First-principles data

DFT-r2SCAN predicts that ScCuAu4Al2 (R-3m) has a unit-cell volume (hexagonal axes) of 400.6 Å³ and a number of formula units Z of 3.
SevenNet-0 (machine-learned potential) gives Fe2PtPd (Cmmm) a volume of the unit cell of 110.6 Å³ and a number of formula units Z of 2.